Calculated properties

* cobalt nickel tungsten phosphide CoNiW2P4 [P-3m1]: PBEsol volume of the unit cell (8 atoms) 104.6 Å³